{"compound": "ferroelectric orthorhombic HfO₂(110) on top of cubic NiAl(110)", "method": "r²SCAN+rVV10", "remark": "this method missed its lab check", "static permittivity of the film along the normal": 20.8}